Calculations on ZnHgCd₄Te₆ (P3m1) with DFT (LDA) yield a unit-cell volume (12 atoms) of 388.9 Å³ and a volume per atom of 32.41 Å³. With MACE-MPA-0+D3(BJ) (machine-learned potential), we obtain for In₂CuAsS₂ (I4̄m2) a unit-cell volume (Z = 2) of 282.9 Å³ and a volume per atom of 23.57 Å³. Calculations on hcp Fe (P63/mmc) with DFT (LDA) yield a unit-cell volume of 19.17 Å³ and a number of atoms in the cell of 2. With DFT-PBEsol, we obtain for CuLuPI (P3m1) a unit-cell volume (4 atoms) of 100.1 Å³. With PET-OMat-S (machine-learned potential), we obtain for RuCeSi₃ (I4mm) a unit-cell volume (Z = 2) of 175.2 Å³. Calculations on TlPt₂Y₂ (P4/mbm) with DFT (r2SCAN) yield a unit-cell volume of 222.3 Å³, a number of atoms in the cell of 10 and a volume per atom of 22.23 Å³. Calculations on CsNaMoO4 (Pna21) with r²SCANh yield a unit-cell volume (Z = 4) of 594.7 Å³ and a volume per atom of 21.24 Å³. With DFT (LDA), we obtain for HfTe (P6̄m2) a unit-cell volume of 44.15 Å³ and a number of formula units Z of 1. With hybrid DFT (HSE06), we obtain for Al₂Cu₃Y₂ (C2/m) a unit-cell volume (14 atoms) of 261.0 Å³ and a volume per atom of 18.65 Å³. With PET-OMAD-S (machine-learned potential), we obtain for AuBa₂Si (R3m) a unit-cell volume (hexagonal axes) of 458.1 Å³ and a number of formula units Z of 3. With DFT (r2SCAN), we obtain for MgAgCs₂F₆ (P4/mmm) a unit-cell volume of 161.4 Å³, a number of formula units Z of 1 and a volume per atom of 16.14 Å³. With revPBE, we obtain for LaSi₂TaO₈ (I4̄m2) a unit-cell volume of 293.5 Å³ and a number of formula units Z of 2. Calculations on SO2 (P212121) with vdW-DF-C09 yield a unit-cell volume (12 atoms) of 181.5 Å³. With DFT (r2SCAN), we obtain for L12 Ni₃Pt (Pm3̄m) a unit-cell volume (Z = 1) of 47.54 Å³ and a volume per atom of 11.89 Å³. Calculations on Ge₃Sn₆C (R3m) with GFN1-xTB (tight binding) yield a unit-cell volume (hexagonal axes, 30 atoms) of 776.8 Å³ and a volume per atom of 25.89 Å³. Calculations on CrAlGeSe₅ (Cm) with r²SCAN+rVV10 yield a unit-cell volume (32 atoms) of 774.4 Å³.